Computed values

BEEF-vdW run on spinel HgCr2S4 finished: volume of the conventional unit cell = 1130 Å³, number of atoms in the cell = 56
r2SCAN run on Ta4GaSi [P4/mcc] finished: volume of the conventional unit cell = 196.7 Å³, number of atoms in the cell = 12
r2SCAN+rVV10 run on NiAuIn4 [P4/mmm] finished: volume of the conventional unit cell = 126.8 Å³, number of formula units Z = 1
PBEsol run on AlB2P2As [I-4m2] finished: volume of the conventional unit cell (Z = 2) = 179.7 Å³